First-principles data

r²SCAN run on tetragonal Ti2AgAl (No. 123) finished: interband ε_2 at 0.5 eV = 50, interband ε_2 at 0.75 eV = 35, interband ε_2 at 1 eV = 31, interband ε_2 at 1.25 eV = 30, interband ε_2 at 1.5 eV = 22, interband ε_2 at 2 eV = 19
LDA run on rhombohedral InAl3BP5 (No. 160) finished: electron effective mass m* = 0.21 m_0
r²SCAN run on rhombohedral NaMnSe2 (No. 166) finished: max. atomic moment = 4.01 μ_B, saturation magnetization = 0.54 T, abs(P(E_F)) = 100 %, ferromagnetic stabilization energy relative to the lowest competing magnetic order = 10.7 meV per magnetic atom
r²SCAN run on beta-SnB4O7, 600 K finished: lattice thermal conductivity κ_L = 4.0 W m⁻¹ K⁻¹, monoisotopic lattice thermal conductivity = 4.1 W m⁻¹ K⁻¹, lattice thermal conductivity of a polycrystal with 100 nm grains = 3.7 W m⁻¹ K⁻¹, thermal diffusivity of the lattice = 1.0 mm²/s, constant-volume volumetric heat capacity ρc_v = 3.91 MJ/(m³ K), C_v-weighted anharmonic phonon linewidth as % of frequency = 2.7
HSE06 run on orthorhombic BaDy2MnO5 (No. 62) (remark: 4f levels left out) finished: calculated min. direct gap = 2.88 eV
r²SCAN run on Mg3PdPt2 (Cmmm) finished: ħω_p (intraband, unscreened) = 6.49 eV, minimum principal-axis bare plasma energy ħω_p,min = 5.87 eV, lowest plasmon energy = 15.53 eV, plasmonic quality factor −ε_1/ε_2 at 633 nm = 0.74, total solar absorptance of an opaque surface = 30 %, T_vis of a 10 nm film = 30 %
HSE06 run on monoclinic Ba3OS2 (No. 15) finished: calculated min. direct gap = 3.87 eV, calculated fundamental gap including spin–orbit effects = 3.85 eV
r²SCAN run on tetragonal TiCo4Zn3 (No. 139) finished: second-order elastic constant C11 = 282 GPa, second-order elastic constant C12 = 28.6 GPa, second-order elastic constant C13 = 107 GPa, second-order elastic constant C33 = 209 GPa, second-order elastic constant C44 = 118 GPa, second-order elastic constant C66 = 46.2 GPa
HSE06 run on Ba2TbWO6 (C2/m) (remark: 4f moments left out) finished: largest sphere-integrated W moment magnitude = 0.40 μ_B
r²SCAN run on tetragonal CuAl4 (No. 87) finished: width of the energy range where the principal components of Re ε differ in sign = 0.00 eV, interband ε_2 averaged over 800–2500 nm = 57
r²SCAN run on hexagonal Zr3Ir2CuAl3 (No. 189) finished: ħω_p (intraband, unscreened) = 3.56 eV, minimum principal-axis bare plasma energy ħω_p,min = 1.51 eV, lowest plasmon energy = 16.64 eV, total solar absorptance of an opaque surface = 41 %, T_vis of a 10 nm film = 18 %, width of the energy range where the principal components of Re ε differ in sign = 0.35 eV
r2SCAN shifted to the HSE06 gap run on Ga2GeSe4 (Cccm) finished: calculated offset of the absorption onset above the band gap = 0.20 eV, photon energy hν at the 10 per micron onset of direct absorption = 2.45 eV, absorption coefficient at 589 nm from direct transitions = 0.00 per μm, ideal PCE at 0.5 μm absorber thickness (direct transitions only) = 15.4 %
r²SCAN run on Al2O3/crystalline HfScN2 interface, with 4.5 O/nm² at the interface (remark: a learned potential made the glass) finished: vacuum work function of the electrode cleaved from the insulator = 4.978 eV
r²SCAN run on orthorhombic WMoNiRu (No. 47) finished: Fermi-level DOS projected onto W 5d orbitals (per eV per W atom) = 0.51, Fermi-level DOS projected onto Mo 4d orbitals (per eV per Mo atom) = 0.67, Fermi-level DOS projected onto Ni 3d orbitals (per eV per Ni atom) = 0.44, Fermi-level DOS projected onto Ru 4d orbitals (per eV per Ru atom) = 0.58
r2SCAN shifted to the HSE06 gap run on MgNb2O6 (C2/m) finished: refractive index at 3° from [001] at a wavelength of 589 nm = 1.99, refractive index along the b axis at 589 nm = 2.05, n(589 nm) nearly ⊥ bc = 2.21
GGA-PBEsol run on orthorhombic BaAu2GeSe4 (No. 23), at the lattice parameters of BaAu2SiSe4 (remark: doubtful: the gap is so narrow that the bands may be crossed or inverted) finished: calculated energy gap = 0.05 eV